First-principles data

Within DFT-PBEsol, Ag₄SiGeS₆ (#8) is found to have a lowest optical phonon at the zone centre (negative if imaginary) of 21.79 cm⁻¹. MoFeCoSi (#216) was studied in DFT-PBEsol, where its lowest optical phonon at the zone centre (negative if imaginary) equals 226.5 cm⁻¹. Within EAM (force field), Pd₄Au (#71) is found to have a lowest optical phonon at the zone centre (negative if imaginary) of 59.18 cm⁻¹. Pb3SnO (Pm-3m) was studied in MACE-MPA-0 (machine-learned potential), where its lowest optical phonon at the zone centre (negative if imaginary) equals -53.51 cm⁻¹.